Computed values

When MgB2O4 (C2/c, monoclinic) is calculated with DFT-r2SCAN, the total spin moment is 0.00 μB/formula unit.
We ran r2SCAN+rVV10 on K2TlCuCl5 (P4/mmm) and found that its total spin moment is 0.51 μB/formula unit.